Calculated properties

Mg2Rh2B (space group Cmce)
functional: DFT (r2SCAN)
volume of the unit cell (20 atoms): 279.2 Å³